Q: What does DFT (LDA) give for Cu4SnPbTe6 in Cm?
A: The unit cell volume is 671.9 Å³, the number of atoms in the cell is 24 and the volume per atom is 28.00 Å³.

Task: estimate the MACE-MPA-0 (machine-learned potential) result for Sm$_{2}$Au$_{2}$In in #65.
Answer: unit-cell volume 251.5 Å³ and number of formula units Z 2

Q: What does MACE-MPA-0 (machine-learned potential) give for Hf5MoCu2 in Fmmm (remark: doubtful: it relaxed to a cell whose proportions differ from the given one's by over 8%)?
A: The cell volume (32 atoms) is 598.5 Å³ and the volume per atom is 18.70 Å³.

Q: What does DFT-PBEsol give for CoAu$_{5}$ in #65 (remark: not the ground state)?
A: The cell volume V is 193.0 Å³, the number of formula units Z is 2 and the volume per atom is 16.09 Å³.

Task: estimate the DFT-r2SCAN result for Y2CoPd3 in R-3m.
Answer: volume of the conventional unit cell (hexagonal axes, 18 atoms) 324.8 Å³

Q: What does DFT-PBEsol give for CsRb$_{2}$TcO$_{4}$ in #121 (remark: doubtful: the cells may be in different spin or electronic states, so their differences needn't come from the stated change)?
A: The cell volume is 341.3 Å³ and the number of formula units Z is 2.

Q: What does DFT-r2SCAN give for CuMnHfS$_{4}$ in #74?
A: The cell volume V is 533.7 Å³ and the number of atoms in the cell is 28.

Q: What does DFT-r2SCAN give for ScAgZn$_{2}$ in #225?
A: The conventional cell volume is 261.9 Å³ and the number of formula units Z is 4.